compound	symmetry	system	measured	functional	remark	result
MnRuAl	#65	-	-	GGA-PBE	-	ρ_calc 7.58 g/cm^3; E_hull (compound itself excluded from the hull) 42 meV atom⁻¹; E_coh 5.08 eV per atom; Fermi-level density of states 0.48 per eV per atom
AgBaTeF	P4/nmm	-	-	GGA-PBE	-	ρ_calc 6.37 g/cm^3; E_hull (compound itself excluded from the hull) -27 meV atom⁻¹; E_coh 3.98 eV per atom
Li2CuVS4	#111	-	-	an independent-particle absorption spectrum (r²SCAN+rVV10, shifted to HSE06's gap)	-	high-frequency dielectric constant ε_∞ in the independent-particle approximation 4.87; static birefringence Δn (IPA) 0.253; n(0) (IPA) 2.21; variation of the optical absorption onset with polarisation 0.08 eV; theoretical offset of the absorption edge above E_g 0.53 eV
NiMnSe2	#51	-	-	r2SCAN meta-GGA	-	ρ_calc 6.28 g/cm^3; E_hull (compound itself excluded from the hull) 39 meV atom⁻¹; E_coh 3.84 eV per atom
BaCuScSeS2	#63	-	-	r2SCAN meta-GGA	-	ρ_calc 4.76 g/cm^3; E_hull (compound itself excluded from the hull) 27 meV atom⁻¹; E_coh 4.88 eV per atom
calcium metavanadate	#12	-	-	r2SCAN meta-GGA	-	ρ_calc 3.57 g/cm^3; E_coh 5.97 eV per atom
Au2I3Br	#2	-	-	optB86b-vdW	-	ρ_calc 7.21 g/cm^3; E_hull (compound itself excluded from the hull) 33 meV atom⁻¹
CdSb2S3I2	C2/m	-	-	r²SCAN+D4	-	E_exf per unit area 15.6 meV/Å²
K5AuP2	#194	-	-	r²SCAN+rVV10	-	magnetic moment 0.0 Bohr magnetons per atom
Co2HfSi2	I4/mmm	-	-	DFT-LDA	-	volume 13 Å³ per atom
wurtzite aluminum phosphide	#186	-	-	WC	-	G_H 44.13 GPa; Young's modulus E in the Hill approximation 113.3 GPa; c11 152.4 GPa; c12 61.51 GPa; c13 46.22 GPa
CrV3CN3	#187	no spin	-	GGA-PBE	-	ρ_calc 6.27 g/cm^3; E_coh 6.29 eV per atom; Fermi-level density of states 0.20 per eV per atom
PdAg2	#71	(001) facet, 4.3 Å film	-	GGA-PBE	-	work function 4.5 eV
TaWN	#156	-	-	r2SCAN meta-GGA	without LO-TO splitting	highest phonon wavenumber at q = 0 (without LO–TO splitting) 526 1/cm
In4TiGe3O14	#4	-	-	r2SCAN meta-GGA	-	magnetic moment 0.0 Bohr magnetons per atom
trinickel phosphide	#182	-	Ni3P (I-4): band gap = 0 eV (a metal, no gap)	GGA-PBEsol	-	theoretical energy band gap 0.0 eV